Within r²SCAN+rVV10, Rb6ScSe4 (P6_3mc) is found to have an energy above hull (E_hull) of 0.0 meV per atom, a cohesive energy (E_coh) of 3.22 eV/atom, a Fermi-level density of states of 0.14 per eV per atom, a γ_bare of 3.7 mJ/(mol K²) and a density of 3.44 g/cm^3.

Co2HfNb4Se12 (C2/m) was studied in r²SCAN+rVV10, where its energy above hull (E_hull) equals 114 meV per atom, its cohesive energy (E_coh) equals 4.86 eV/atom, its Fermi-level density of states equals 0.16 per eV per atom, its γ_bare equals 7.2 mJ/(mol K²), its density equals 6.44 g/cm^3 and its ΔH_f (incl. SOC) equals -0.852 eV/atom.

Within PBEsol+DMFT, Co5Ta (P-62m) (lattice parameters set to TaCu5 values) is found to have a linear specific heat coefficient γ of 63.96 mJ/(mol K²).

Within DFT-r2SCAN, Pu2TcIn (P4/mmm) is found to have an energy above hull (E_hull) of 77 meV per atom, a cohesive energy (E_coh) of 4.01 eV/atom, a Fermi-level density of states of 1.19 per eV per atom, a γ_bare of 11.20 mJ/(mol K²), a density of 12.78 g/cm^3 and a ΔH_f (incl. SOC) of -0.245 eV/atom.

MgCoRu2C (P4/mmm) was studied in DFT-r2SCAN, where its energy above hull (E_hull) equals 92 meV per atom, its cohesive energy (E_coh) equals 5.28 eV/atom, its Fermi-level density of states equals 0.70 per eV per atom, its γ_bare equals 8.20 mJ/(mol K²) and its density equals 7.97 g/cm^3.

AsBLa2Pd6 (R-3m) was studied in DFT-r2SCAN, where its energy above hull (E_hull) equals 48 meV per atom, its cohesive energy (E_coh) equals 4.95 eV/atom, its Fermi-level density of states equals 0.30 per eV per atom, its γ_bare equals 7.2 mJ/(mol K²) and its density equals 9.01 g/cm^3.

Within DFT-r2SCAN, AuGa3Sc2 (P3m1) is found to have an energy above hull (E_hull) of 0.0 meV per atom, a cohesive energy (E_coh) of 4.07 eV/atom, a Fermi-level density of states of 0.20 per eV per atom, a γ_bare of 2.82 mJ/(mol K²), a density of 7.51 g/cm^3 and a ΔH_f (incl. SOC) of -0.751 eV/atom.

S4Se2TaW2 (P3m1) was studied in r²SCAN+rVV10, where its energy above hull (E_hull) equals 62 meV per atom, its cohesive energy (E_coh) equals 5.62 eV/atom, its Fermi-level density of states equals 0.13 per eV per atom, its γ_bare equals 2.88 mJ/(mol K²), its density equals 7.71 g/cm^3 and its ΔH_f (incl. SOC) equals -0.845 eV/atom.

C2Mo3N2Ta (R-3m) (lattice parameters set to Zr3TaC2N2 values) was studied in PBEsol+DMFT, where its linear specific heat coefficient γ equals 19.248 mJ/(mol K²).

Zr2PtPdAl2 (P-6m2) was studied in PBEsol+DMFT, where its linear specific heat coefficient γ equals 7.632 mJ/(mol K²).

Al4Co4Y3 (I-43m) was studied in DFT-r2SCAN, where its energy above hull (E_hull) equals 67 meV per atom, its cohesive energy (E_coh) equals 4.49 eV/atom, its Fermi-level density of states equals 0.71 per eV per atom, its γ_bare equals 18.3 mJ/(mol K²) and its density equals 5.25 g/cm^3.

Within DFT-r2SCAN, Cu2Al3 with 2 of 8 Cu atoms replaced by Pd and 2 of 12 Al atoms by Ga is found to have a volume change on formation from the elements of 0.791 %, an enthalpy of formation of -0.335 eV/atom and an E_hull (compound itself excluded from the hull) of 0.010 eV/atom.